| Formula | Space group | Theory | Remark | Result |
|---|---|---|---|---|
| Cr₃NbS₈ | R3̄m | r²SCAN | - | largest site-resolved magnetic moment 2.53 μ_B; J_s 0.36 T; abs((N_↑ − N_↓)/(N_↑ + N_↓)) at E_F 84 %; ferromagnetic stabilization energy relative to the lowest competing magnetic order 35 meV per magnetic atom |
| GdBrCl | P6₃mc | r²SCAN+rVV10 | the magnetic order is undecided | largest site-resolved magnetic moment 7.30 μ_B; J_s 1.12 T; ferromagnetic stabilization energy relative to the lowest competing magnetic order 0.0 meV per magnetic atom |
| TmFe₃Si₂ | P6/mmm | r²SCAN | 4f moments left out | largest site-resolved magnetic moment 2.24 μ_B; J_s 0.00 T; abs((N_↑ − N_↓)/(N_↑ + N_↓)) at E_F 0.00 %; ferromagnetic stabilization energy relative to the lowest competing magnetic order -86 meV per magnetic atom |
| Mn₅Ga | Cmmm | r²SCAN | - | largest site-resolved magnetic moment 3.83 μ_B; J_s 0.00 T; abs((N_↑ − N_↓)/(N_↑ + N_↓)) at E_F 0.00 % |
| In2NbO5 | Pnma | r²SCAN | the magnetic order is undecided | largest site-resolved magnetic moment 0.24 μ_B; J_s 0.07 T; abs((N_↑ − N_↓)/(N_↑ + N_↓)) at E_F 49 %; ferromagnetic stabilization energy relative to the lowest competing magnetic order 0.0 meV per magnetic atom |
| Y₇Cu₁₆TiO₃₂ | P1 | r²SCAN+U | the magnetic order is undecided | largest site-resolved magnetic moment 0.64 μ_B; J_s 0.06 T; ferromagnetic stabilization energy relative to the lowest competing magnetic order 0.0 meV per magnetic atom |
| BaCr₂SnS₅ | P2₁/c | r²SCAN | - | largest site-resolved magnetic moment 2.78 μ_B; J_s 0.00 T; ferromagnetic stabilization energy relative to the lowest competing magnetic order -2 meV per magnetic atom |
| NiZr₂O₅ | P1̄ | r²SCAN+U | - | largest site-resolved magnetic moment 1.66 μ_B; J_s 0.00 T; ferromagnetic stabilization energy relative to the lowest competing magnetic order -62 meV per magnetic atom |
| LiCrVO4 | Imma | HSE06 | - | largest site-resolved magnetic moment 2.43 μ_B; J_s 0.00 T; ferromagnetic stabilization energy relative to the lowest competing magnetic order -8 meV per magnetic atom |
| Co₄Ni₃ | P6₃/m | r²SCAN | - | largest site-resolved magnetic moment 1.96 μ_B; J_s 1.49 T; abs((N_↑ − N_↓)/(N_↑ + N_↓)) at E_F 62 %; ferromagnetic stabilization energy relative to the lowest competing magnetic order 119 meV per magnetic atom |
| CoInIrS₄ | C2/m | r²SCAN+rVV10 | - | largest site-resolved magnetic moment 2.30 μ_B; J_s 0.00 T; ferromagnetic stabilization energy relative to the lowest competing magnetic order -74 meV per magnetic atom |
| LiTi₅Sb₃ | P6₃/mcm | r²SCAN | - | largest site-resolved magnetic moment 0.87 μ_B; J_s 0.05 T; abs((N_↑ − N_↓)/(N_↑ + N_↓)) at E_F 7 %; ferromagnetic stabilization energy relative to the lowest competing magnetic order -40 meV per magnetic atom |